DFT results

We ran r2SCAN+rVV10 on hexagonal ThCoSn intermetallic (P-62m) and found that its magnetic moment is 0.00 μB/formula unit.